Formula  Space group  Functional  Ti 3d partial density of states at the Fermi level per eV per Ti atom  Pd 4d partial density of states at the Fermi level per eV per Pd atom
Ti2Pd3  Cmcm  r2SCAN  1.06  0.17